DFT results

SrLa3Mn3CrO12 in R3
functional: r2SCAN+U
in-plane (ab) hole effective mass: 0.60 m₀
c-axis hole effective mass: 1.7 m₀

YAgSe2 in P3m1
functional: r2SCAN+rVV10
in-plane (ab) hole effective mass: 1.1 m₀
c-axis hole effective mass: 0.50 m₀